Formula	Symmetry	System	observed	Theory	Result
ScZrMnNi₃	R3m	-	-	r²SCAN	magnetic moment 0.5 μB/atom
Li₂(BF₄)F	I4₁/amd	-	-	r²SCAN, of the electrons alone, at long wavelengths	refr. index 1.359; linear birefringence 0.010
Ca₂NiIrI	P6̄m2	-	-	r²SCAN	max. atomic moment 0.14 μ_B; magnetic polarization J 0.01 T; modulus of the electron spin polarization P(E_F) 73 %; magnetic energy difference ΔE = E_other − E_FM (lowest-energy other order) 5 meV per magnetic atom
LaBeSi	P6̄m2	-	-	GGA-PBE	formation energy per atom -0.5 eV/atom
NaBaP	P63/mmc	-	-	HSEsol	calculated E_g 1.2 eV
Pd₃Be₅	P4/mmm	-	-	r²SCAN	electrical resistivity of a square nanowire 8 nm wide at room temperature (r2SCAN) 23.8 μΩ cm
magnesium imide (MgNH)	P4/nmm	temperature: 300, carriers: electrons, doping: 19	-	r²SCAN	conduction-band deformation potential 3.6 eV; ε_∞ (AMSET input) 3.5
Ir₂SbAsTe₂	Pc	-	-	r²SCAN	shear modulus 92.5 GPa; modulus of elasticity 227 GPa
IrAgNiAl₃	P4mm	-	-	GGA-PBE	calculated E_g 0.0 eV
pyrite-type platinum pernitride	-	-	-	r²SCAN	electronic dielectric constant 17.89; wavenumber of the lowest optical phonon at the Γ point 179 cm⁻¹; max. Gamma-point phonon frequency (incl. LO/TO splitting) 905 cm⁻¹; 1/ε_∞ − 1/ε_0 0.0042
LuYCd2	Fm-3m	-	-	r²SCAN	ρ_calc 8.07 g/cc; energy above the lowest-energy combination of other phases 1 meV per atom; cohesive energy of the solid 3.01 eV/atom; N(E_F) 0.69 per eV per atom
BaV₂O₅(OH)	P1	-	-	r²SCAN+U	average volume per atom 14 Å3/atom
wurtzite aluminum phosphide	-	-	-	PET-OMAD-S (machine-learned potential)	arithmetic mean of the Voigt and Reuss shear moduli 40.24 GPa; aggregate Young's modulus Y (VRH) 103.8 GPa; elastic stiffness constant C11 140.9 GPa; elastic stiffness constant C12 60.20 GPa; elastic stiffness constant C13 44.19 GPa; elastic stiffness constant C33 161.5 GPa
Tl2Cu2SnSe4	P42/mcm	-	-	r²SCAN+rVV10	ρ_calc 7.25 g/cc; cohesive energy of the solid 3.32 eV/atom; N(E_F) 0.027 per eV per atom
Ag₂TeI₆	C2	-	-	r²SCAN	formation energy per atom -0.2 eV/atom
InAlN₂	P3m1	+1.6% biaxial strain in (0001), no Poisson relaxation	Al0.5In0.5N (alloy, wurtzite, P63mc): optical gap = 2.56 eV (film, sputtered on sapphire, degenerate n-type 10^20-10^21 cm-3, Burstein-Moss shifted)	GW (G₀W₀@PBE)	calculated E_g 1.8 eV